[r2SCAN+rVV10 shifted to the HSE06 gap] KNaSe3 (space group Cmc21): refractive index at 589 nm for light polarized along a = 3.52, n (E ∥ b, λ = 589 nm) = 2.21, refractive index for 589 nm light polarised parallel to the c-axis = 2.81
[r2SCAN+rVV10 shifted to the HSE06 gap] SrPuH2Cl8 (space group C2/m): n (E ∥ b, λ = 589 nm) = 1.69, principal refractive index at 589 nm (22° from a) = 1.74, n(589 nm) at 25° from c = 1.84
[r2SCAN+rVV10 shifted to the HSE06 gap] In4Te3Se (space group Pmn21): refractive index at 589 nm for light polarized along a = 3.38, n (E ∥ b, λ = 589 nm) = 4.37, refractive index for 589 nm light polarised parallel to the c-axis = 3.50
[r2SCAN+rVV10 shifted to the HSE06 gap] K3Sm2SbTe6 (space group C2/m): refractive index at 589 nm normal to the ab plane = 2.92, refractive index at 589 nm for light polarized along a = 3.54, n (E ∥ b, λ = 589 nm) = 3.54
[r2SCAN+U shifted to the HSE06 gap] CoSO4 (space group P3121): refractive index for 589 nm light polarised normal to the c axis = 1.64, refractive index for 589 nm light polarised parallel to the c-axis = 1.66
[r2SCAN+U shifted to the HSE06 gap] Na2Ni(SeO4)2·2H2O (space group P-1): principal refractive index at 589 nm (25° from a) = 1.69, n(589 nm) at 37° from c = 1.70, refractive index at 589 nm in a direction 45° from the b axis = 1.71
[r2SCAN shifted to the HSE06 gap] KRuInH6 (space group P312): refractive index for 589 nm light polarised normal to the c axis = 2.20, refractive index for 589 nm light polarised parallel to the c-axis = 1.89
[r2SCAN+rVV10 shifted to the HSE06 gap] SrPbBr4 (space group C2/m): refractive index at 589 nm normal to the bc plane = 1.97, refractive index for 589 nm light polarised parallel to the c-axis = 2.06, n (E ∥ b, λ = 589 nm) = 2.06